Computed values

tetragonal gallium aluminum nitride GaAlN$_{2}$ (space group I$\bar{4}$2d, No. 122), interstitial N | r2SCAN with HSE06 band edges (remark: further charges may be stable) | emission linewidth at 300 K for hole capture by the 0 charge state 0.74 eV